We ran HSE06 on trigonal Ca2PbBr6 in P-31m and found that its unit cell volume (9 atoms) is 312.0 Å³ and its volume per atom is 34.67 Å³.
When SbNbP2I2 in P-6m2 is calculated with LDA, the unit-cell volume (Z = 1) is 140.0 Å³ and the volume per atom is 23.34 Å³.
When CoCu2Ni in C2/m is calculated with HSE03 (remark: doubtful), the conventional cell volume is 94.02 Å³, the number of atoms in the cell is 8 and the volume per atom is 11.75 Å³.
We ran r²SCAN+D3(BJ) on monoclinic HfZr2TiS8 in Pm and found that its cell volume is 261.2 Å³ and its number of formula units Z is 1.
We ran r2SCAN on Hf5N6 in P-3m1 and found that its conventional cell volume is 130.8 Å³, its number of atoms in the cell is 11 and its volume per atom is 11.89 Å³.
We ran PBE+D3(BJ) on trigonal Re2S3Se in P3m1 and found that its unit-cell volume is 104.3 Å³ and its number of atoms in the cell is 6.
When Ag8Se in I4/mmm is calculated with r2SCAN, the cell volume is 320.4 Å³ and the number of atoms in the cell is 18.
We ran PBE on tetragonal RbNaMg2F6 in P4/mmm and found that its cell volume V is 131.4 Å³ and its number of atoms in the cell is 10.
We ran r2SCAN on rhombohedral Tl6TeO12 in R-3 and found that its unit-cell volume (hexagonal axes, Z = 3) is 777.5 Å³ and its volume per atom is 13.64 Å³.
We ran PBEsol on monoclinic CoPt3Ge2Si2 in Pm and found that its cell volume V is 116.7 Å³, its number of atoms in the cell is 8 and its volume per atom is 14.59 Å³.
When monoclinic Ba2CN2Br2 in C2/m is calculated with WC, the volume of the unit cell (14 atoms) is 364.3 Å³.
We ran HSE06 on triclinic RbCu9HgMnSb4S13 in P1 and found that its unit cell volume is 623.2 Å³ and its number of formula units Z is 1.
We ran optB86b-vdW on rhombohedral GeAs2Se4 in R-3m and found that its unit cell volume (hexagonal axes, Z = 3) is 478.2 Å³.
When hexagonal PbS2 in P6_3mc is calculated with rev-vdW-DF2, the unit cell volume is 142.0 Å³ and the number of atoms in the cell is 6.
When cubic W2CoGa in Fm-3m is calculated with PBE, the cell volume V (Z = 4) is 228.9 Å³.
We ran PBE on orthorhombic Zn5S4Se in Immm and found that its volume of the conventional unit cell is 344.0 Å³ and its number of atoms in the cell is 20.
We ran r²SCAN+rVV10 on Be2AlCN in R3m and found that its unit cell volume (hexagonal axes) is 127.5 Å³, its number of atoms in the cell is 15 and its volume per atom is 8.500 Å³.
We ran r2SCAN on monoclinic V4Mo3Cr2 in C2/m and found that its cell volume V (18 atoms) is 243.9 Å³ and its volume per atom is 13.55 Å³.
When monoclinic Sr5AsP7 in Cm is calculated with r2SCAN, the unit cell volume (Z = 2) is 682.7 Å³.
We ran r2SCAN on monoclinic SrRu2O4 in P2_1/m and found that its volume of the unit cell (Z = 4) is 363.7 Å³ and its volume per atom is 12.99 Å³.
When HfAu2 in I4/mmm is calculated with WC, the unit cell volume is 109.2 Å³ and the number of atoms in the cell is 6.
We ran r2SCAN on tetragonal Zn2HfZrO6 in P4/mmm and found that its conventional cell volume is 134.4 Å³ and its number of atoms in the cell is 10.
When trigonal CaMg2Sb2 in P-3m1 is calculated with r2SCAN, the cell volume is 142.6 Å³ and the number of atoms in the cell is 5.
When monoclinic YSc4Al3N8 in Pm is calculated with SevenNet-l3i5 (machine-learned potential), the unit cell volume is 174.6 Å³ and the number of atoms in the cell is 16.
We ran r2SCAN on orthorhombic SrPb4SeS4 in Imm2 and found that its unit-cell volume (20 atoms) is 549.4 Å³.
We ran r2SCAN on tetragonal Mg2Co2Si in P4/mbm and found that its conventional cell volume is 139.9 Å³ and its number of atoms in the cell is 10.
We ran PBEsol on tetragonal Ca2PtSn in P4/mmm and found that its volume of the unit cell (Z = 1) is 94.74 Å³.
We ran PBEsol on PTaO4 in Cmmm (remark: doubtful: it relaxed to a cell whose proportions differ from the given one's by over 8%) and found that its cell volume is 114.8 Å³ and its number of atoms in the cell is 12.
We ran HSE06 on tetragonal Mg4Au3Ga in P4/mmm and found that its unit cell volume (Z = 1) is 144.2 Å³.
When CuMgAuO2 in Pmm2 is calculated with r2SCAN, the unit cell volume (Z = 16) is 931.2 Å³.
We ran MACE-MPA-0 (machine-learned potential) on orthorhombic WMo2CrC4 in Amm2 and found that its conventional cell volume (16 atoms) is 158.4 Å³ and its volume per atom is 9.898 Å³.
When EuGe2-type SrGe2 is calculated with r2SCAN, the cell volume (Z = 1) is 76.11 Å³.